Co4HfZrSi4 (Cmmm); GGA-PBEsol; unit cell volume 261.2 Å³; number of formula units Z 2